Computed values

HSE06 gives a carbon dopant on an yttrium site in a-O₆₀Y₄₀ (site-averaged) (remark: this method failed its lab check; a learned potential made the glass) an effective on-site correlation energy U at charge 0 of -2.12 eV.

HSE06 predicts that Ti on Al's site in amorphous Al3O3N (mean over sites) (remark: this method failed its lab check in oxides; a learned potential made the glass) has an effective on-site correlation energy U at charge 0 of 1.76 eV.